Computed values

CrBON in Pmc2_1; r2SCAN; vibrational entropy (50 K) 1.2 J/(mol K); vibrational entropy (100 K) 6.4 J/(mol K); vibrational entropy (200 K) 24.4 J/(mol K); vibrational entropy (298 K) 44.4 J/(mol K); vibrational entropy (600 K) 95.6 J/(mol K); vibrational entropy (1000 K) 141.6 J/(mol K)